First-principles data

Within r2SCAN, Sr2AcReO6 (P-1) is found to have a magnitude of the Re spin magnetic moment with spin-orbit coupling of 0.86 μB.
cubic NbFe4Au (F-43m, no. 216) was studied in r2SCAN, where its magnitude of the Nb spin magnetic moment with spin-orbit coupling equals 1.09 μB, its magnitude of the Fe spin magnetic moment with spin-orbit coupling equals 2.61 μB and its total spin moment M_spin with spin–orbit coupling (SOC) equals 8.59 μB per formula unit.
monoclinic Pa3Cu2Si4 (C2/m, no. 12) was studied in r2SCAN, where its magnitude of the Pa spin magnetic moment with spin-orbit coupling equals 0.00 μB and its total spin moment M_spin with spin–orbit coupling (SOC) equals 0.00 μB per formula unit.
Within r²SCAN+U, monoclinic Yb2Co3O8 (C2, no. 5) is found to have a magnitude of the Yb spin magnetic moment with spin-orbit coupling of 0.86 μB and a total spin moment M_spin with spin–orbit coupling (SOC) of 2.82 μB per formula unit.
hexagonal Hf9Re4Fe (P6_3/mmc, no. 194) was studied in r2SCAN, where its magnitude of the Fe spin magnetic moment with spin-orbit coupling equals 0.32 μB.
monoclinic Sr2MnNpO6 (P2_1/c, no. 14) was studied in r²SCAN+U, where its magnitude of the Mn spin magnetic moment with spin-orbit coupling equals 4.08 μB, its magnitude of the Np spin magnetic moment with spin-orbit coupling equals 1.27 μB and its total spin moment M_spin with spin–orbit coupling (SOC) equals 5.93 μB per formula unit.
Within r2SCAN, EuAu5In (I-4m2) is found to have a magnitude of the Eu spin magnetic moment with spin-orbit coupling of 6.74 μB and a total spin moment M_spin with spin–orbit coupling (SOC) of 6.96 μB per formula unit.
tetragonal Cu2HgMnSe4 (I-42m, no. 121) was studied in r2SCAN, where its magnitude of the Cu spin magnetic moment with spin-orbit coupling equals 0.25 μB, its magnitude of the Mn spin magnetic moment with spin-orbit coupling equals 3.85 μB and its total spin moment M_spin with spin–orbit coupling (SOC) equals 3.01 μB per formula unit.
Within r²SCAN+rVV10, rhombohedral Tl3Bi3PaTe8 (R-3m, no. 166) is found to have a magnitude of the Pa spin magnetic moment with spin-orbit coupling of 0.76 μB.
Within r²SCAN+rVV10, orthorhombic Fr2PtSb (Amm2, no. 38) is found to have a magnitude of the Pt spin magnetic moment with spin-orbit coupling of 0.20 μB.
cubic NiCr2Te4 (Fd-3m, no. 227) was studied in r2SCAN, where its magnitude of the Ni spin magnetic moment with spin-orbit coupling equals 0.77 μB, its magnitude of the Cr spin magnetic moment with spin-orbit coupling equals 3.11 μB and its total spin moment M_spin with spin–orbit coupling (SOC) equals 4.82 μB per formula unit.
Within r²SCAN+U+rVV10, triclinic BaSn2VCl8 (P-1, no. 2) is found to have a magnitude of the V spin magnetic moment with spin-orbit coupling of 2.47 μB.